* Mg2In2Se5 [P-3m1]: phonons at Γ and the response to a field (r²SCAN+rVV10) static permittivity, as AMSET was given it 12.0, polar phonon's effective energy 26 meV
* chalcopyrite MgGeSb2, temperature: 900, bands: hse06, carriers: electrons, doping: 19: phonons at Γ and the response to a field (r²SCAN+rVV10) static permittivity, as AMSET was given it 14.4, polar phonon's effective energy 27 meV
* molybdic oxide [Pc], temperature: 900, bands: hse06, carriers: electrons, doping: 19: phonons at Γ and the response to a field (r²SCAN) static permittivity, as AMSET was given it 21.7, polar phonon's effective energy 76 meV
* Tl3InSe4 [I-42m], temperature: 600, bands: hse06, carriers: electrons, doping: 19: phonons at Γ and the response to a field (r²SCAN+rVV10) static permittivity, as AMSET was given it 31.4, polar phonon's effective energy 12 meV
* wurtzite cadmium(II) selenide [P63mc]: phonons at Γ and the response to a field (r²SCAN) static permittivity, as AMSET was given it 9.8, polar phonon's effective energy 25 meV
* SbSe2 [Cmc21]: phonons at Γ and the response to a field (r²SCAN+rVV10) static permittivity, as AMSET was given it 104.4, polar phonon's effective energy 17 meV
* InSe2 [P21/c]: phonons at Γ and the response to a field (r²SCAN+rVV10) static permittivity, as AMSET was given it 15.2, polar phonon's effective energy 21 meV
* ordered Cs1.5Na0.5S [P21/m], temperature: 600, bands: hse06, carriers: electrons, doping: 19: phonons at Γ and the response to a field (r²SCAN+rVV10) static permittivity, as AMSET was given it 9.1, polar phonon's effective energy 24 meV
* Sr4Bi2Te [I-42d], temperature: 600, bands: hse06, carriers: electrons, doping: 19: phonons at Γ and the response to a field (r²SCAN) static permittivity, as AMSET was given it 17.5, polar phonon's effective energy 16 meV
* CuAu2TaTe4 [P31]: phonons at Γ and the response to a field (r²SCAN) static permittivity, as AMSET was given it 9.7, polar phonon's effective energy 11 meV